Computed values

crystal, space group, method, density [g/cm³], energy above competing phases [meV/atom], cohesive energy [eV/atom], states at Fermi level [per eV per atom]
Sc₅AlSe₄, "I4/m, #87", r2SCAN, 4.52, 59, 4.89, 0.37